Simulation summary

Calculations on hexagonal MnPTa (space group #189) with DFT-r2SCAN yield a DOS(EF) (with SOC) of 0.42 per eV per atom and an atomisation energy per atom including spin-orbit effects of 5.45 eV/atom. With DFT-r2SCAN, we obtain for orthorhombic CoMn2Sn (space group #44) a DOS(EF) (with SOC) of 0.56 per eV per atom. Calculations on tetragonal AuBa8Pd5 (space group #82) with DFT-r2SCAN yield a DOS(EF) (with SOC) of 0.66 per eV per atom. With DFT-r2SCAN, we obtain for Nb3RuIr2 (space group Cmmm) a DOS(EF) (with SOC) of 0.87 per eV per atom and an atomisation energy per atom including spin-orbit effects of 6.77 eV/atom. Calculations on cubic Ba2O6ScTe (space group #225) with DFT-r2SCAN yield a DOS(EF) (with SOC) of 0.29 per eV per atom. Calculations on monoclinic Cu2MgTe3 (space group #11) with r²SCAN+rVV10 yield a DOS(EF) (with SOC) of 0.27 per eV per atom. Calculations on tetragonal Ga3Ir4Mn (space group #139) with DFT-r2SCAN yield a DOS(EF) (with SOC) of 0.19 per eV per atom. Calculations on tetragonal Ir5Mo4V (space group #123) with DFT-r2SCAN yield a DOS(EF) (with SOC) of 0.61 per eV per atom. Calculations on trigonal Au6Ca2Cu (space group #164) with DFT-r2SCAN yield a DOS(EF) (with SOC) of 0.43 per eV per atom. With DFT-r2SCAN, we obtain for cubic GaSnZn4 (space group #216) a DOS(EF) (with SOC) of 0.33 per eV per atom. With DFT-r2SCAN, we obtain for trigonal Cu3Hf2In2Ni (space group #156) a DOS(EF) (with SOC) of 0.34 per eV per atom. Calculations on cubic CuMgPt6 (space group #225) with DFT-r2SCAN yield a DOS(EF) (with SOC) of 0.78 per eV per atom and an atomisation energy per atom including spin-orbit effects of 4.91 eV/atom. With DFT-r2SCAN, we obtain for orthorhombic BiCSbSc4 (space group #63) a DOS(EF) (with SOC) of 0.71 per eV per atom. Calculations on tetragonal Au2GdSi2 (space group #139) with DFT-r2SCAN yield a DOS(EF) (with SOC) of 0.24 per eV per atom. With DFT-r2SCAN, we obtain for tetragonal AlTi2W (space group #123) a DOS(EF) (with SOC) of 0.57 per eV per atom and an atomisation energy per atom including spin-orbit effects of 5.41 eV/atom. With DFT-r2SCAN, we obtain for rhombohedral AgAl2Au4Y (space group #166) a DOS(EF) (with SOC) of 0.37 per eV per atom.